Simulation summary

Calculations on Ni6(P3O10)(P2O7)2 (P21/m) with r2SCAN+U yield a magnetisation of 0.34 T and a spin polarisation at Fermi level of -2 %.

Calculations on FeNiB (Pnma, #62) with DFT-r2SCAN yield a magnetisation of 1.20 T and a spin polarisation at Fermi level of -45 %.

Calculations on Ta$_{3}$Fe$_{8}$Pt (R3m, #160) with DFT-r2SCAN yield a magnetisation of 1.22 T and a spin polarisation at Fermi level of -18 %.

With DFT-r2SCAN, we obtain for Sc$_{2}$ZnIn (Fm$\bar{3}$m, #225) a magnetisation of 0.022 T and a spin polarisation at Fermi level of -1 %.